Calculated properties

Task: estimate the r2SCAN+U+rVV10 result for CsMnIn2Cl5 (space group I4/mcm).
Answer: 5p orbital population per Cs atom (occupied states) 6.0, centroid of the occupied Cs 5p PDOS (E_VBM = 0) -7.33 eV, 3d orbital population per Mn atom (occupied states) 5.2, centroid of the occupied Mn 3d PDOS (E_VBM = 0) -3.65 eV, 5s orbital population per In atom (occupied states) 1.9 and centroid of the occupied In 5s PDOS (E_VBM = 0) -2.18 eV

Q: What does r2SCAN give for V5W4Zn (space group P4/mmm)?
A: The 3d orbital population per V atom (occupied states) is 4.0, the EF-referenced center of mass of the occupied V 3d partial DOS is -1.62 eV, the 5d orbital population per W atom (occupied states) is 5.1, the EF-referenced center of mass of the occupied W 5d partial DOS is -2.22 eV, the 3d orbital population per Zn atom (occupied states) is 9.9 and the EF-referenced center of mass of the occupied Zn 3d partial DOS is -7.14 eV.

Q: What does r2SCAN+rVV10 give for Tl2NpCl4F2 (space group C2/m)?
A: The 6s orbital population per Tl atom (occupied states) is 1.9, the centroid of the occupied Tl 6s PDOS (E_VBM = 0) is -3.34 eV, the 6p orbital population per Tl atom (occupied states) is 0.5, the centroid of the occupied Tl 6p PDOS (E_VBM = 0) is -3.14 eV, the 6d orbital population per Np atom (occupied states) is 1.4 and the centroid of the occupied Np 6d PDOS (E_VBM = 0) is -3.87 eV.

Q: What does r2SCAN give for Mn4Co8GeSi3 (space group R-3m)?
A: The 4p orbital population per Ge atom (occupied states) is 3.3, the EF-referenced center of mass of the occupied Ge 4p partial DOS is -4.76 eV, the 3p orbital population per Si atom (occupied states) is 3.2 and the EF-referenced center of mass of the occupied Si 3p partial DOS is -4.74 eV.

Task: estimate the r2SCAN+U result for AgZnNi2F8 (space group C2/m).
Answer: 2p orbital population per F atom (occupied states) 5.7 and centroid of the occupied F 2p PDOS (E_VBM = 0) -3.64 eV

Q: What does r2SCAN give for CeNiAsO (space group P4/nmm)?
A: The 5d orbital population per Ce atom (occupied states) is 1.5, the EF-referenced center of mass of the occupied Ce 5d partial DOS is -4.50 eV, the 4f orbital population per Ce atom (occupied states) is 1.1, the EF-referenced center of mass of the occupied Ce 4f partial DOS is -0.89 eV, the 3d orbital population per Ni atom (occupied states) is 8.9 and the EF-referenced center of mass of the occupied Ni 3d partial DOS is -2.17 eV.

Task: estimate the r2SCAN result for Nb3BAs (space group Cmcm).
Answer: 4p orbital population per As atom (occupied states) 3.5 and EF-referenced center of mass of the occupied As 4p partial DOS -4.83 eV

Task: estimate the r2SCAN result for Ca2Ag4Zn3Al (space group P-4m2).
Answer: 4d orbital population per Ag atom (occupied states) 9.9, EF-referenced center of mass of the occupied Ag 4d partial DOS -5.30 eV, 3d orbital population per Zn atom (occupied states) 10, EF-referenced center of mass of the occupied Zn 3d partial DOS -7.56 eV, 3p orbital population per Al atom (occupied states) 3.0 and EF-referenced center of mass of the occupied Al 3p partial DOS -2.70 eV